| Compound | Symmetry | Case | Method | Remark | Result |
|---|---|---|---|---|---|
| Ta2PdSe2S4 | C2/m | holes | r2SCAN + SOC | The undoped crystal's own electrons and holes change the coefficient by 10 μV/K or more up to 10²⁰ per cm³ at 300 K, up to 10²⁰ at 600 K and up to 10²¹ at 900 K, and the second set's often at heavier doping and lower temperature too. Those values, of which some even have their sign reversed, hang on the overlap, and on giving electrons and holes the same relaxation time. r2SCAN can close a real gap. HSE06 gives these bands no gap | (S²σ/τ)_max at T = 300 K 0.27 ×10¹⁰ W/(m K² s) |
| Mg3ZnO4 | Cmmm | electrons | r2SCAN + SOC | - | (S²σ/τ)_max at T = 300 K 2.4 ×10¹⁰ W/(m K² s); (S²σ/τ)_max at T = 600 K 6.6 ×10¹⁰ W/(m K² s); (S²σ/τ)_max at T = 900 K 12 ×10¹⁰ W/(m K² s) |
| orthorhombic Pb2O(CO3) | No. 19 | electrons | r2SCAN + SOC | - | (S²σ/τ)_max at T = 300 K 14 ×10¹⁰ W/(m K² s); (S²σ/τ)_max at T = 600 K 26 ×10¹⁰ W/(m K² s); (S²σ/τ)_max at T = 900 K 31 ×10¹⁰ W/(m K² s) |
| rhombohedral La6CrO12 (lanthanum chromium oxide) | No. 148 | holes | r2SCAN + SOC | The undoped crystal's own electrons and holes change the coefficient by 10 μV/K or more up to 10¹⁹ per cm³ at 900 K, and the second set's often at heavier doping and lower temperature too. Those values hang on the gap, and on giving electrons and holes the same relaxation time. r2SCAN usually makes a gap too narrow. HSE06 gives these bands a gap of 2.03 eV; The holes are so heavy that they may hop rather than move in bands, which the calculation assumes | (S²σ/τ)_max at T = 300 K 13 ×10¹⁰ W/(m K² s); (S²σ/τ)_max at T = 600 K 14 ×10¹⁰ W/(m K² s); (S²σ/τ)_max at T = 900 K 14 ×10¹⁰ W/(m K² s) |
| HgZnTe2 | P-4m2 | holes | r2SCAN + SOC | The undoped crystal's own electrons and holes change the coefficient by 10 μV/K or more up to 10¹⁸ per cm³ at 600 K and up to 10¹⁹ at 900 K, and the second set's often at heavier doping and lower temperature too. Those values, of which some even have their sign reversed, hang on the gap, and on giving electrons and holes the same relaxation time. r2SCAN usually makes a gap too narrow. HSE06 gives these bands a gap of 0.67 eV | (S²σ/τ)_max at T = 300 K 4.8 ×10¹⁰ W/(m K² s); (S²σ/τ)_max at T = 600 K 15 ×10¹⁰ W/(m K² s); (S²σ/τ)_max at T = 900 K 28 ×10¹⁰ W/(m K² s) |
| CoSbP | P21/c | holes | HSE06 + SOC | - | peak relaxation-time-normalized power factor at 300 K with S at least 100 μV K⁻¹ in absolute value 7.4 ×10¹⁰ W/(m K² s); peak relaxation-time-normalized power factor at 600 K with S at least 100 μV K⁻¹ in absolute value 27 ×10¹⁰ W/(m K² s) |
| tetragonal CsAl(NH2)4 | No. 85 | holes | HSE06 + SOC | The holes are so heavy that they may hop rather than move in bands, which the calculation assumes | (S²σ/τ)_max at T = 300 K 14 ×10¹⁰ W/(m K² s); (S²σ/τ)_max at T = 600 K 15 ×10¹⁰ W/(m K² s); (S²σ/τ)_max at T = 900 K 14 ×10¹⁰ W/(m K² s) |
| beta-Ba(OH)2 | - | electrons | HSE06 + SOC | - | (S²σ/τ)_max at T = 300 K 2.7 ×10¹⁰ W/(m K² s); (S²σ/τ)_max at T = 600 K 7.3 ×10¹⁰ W/(m K² s); (S²σ/τ)_max at T = 900 K 13 ×10¹⁰ W/(m K² s) |